DFT results

The (11-20) surface of MgHgSeS [R3m] (ending in MgHgSeS over MgHgSeS, from the bulk band edges) was studied in r2SCAN+rVV10, where its surface EA equals 4.72 eV.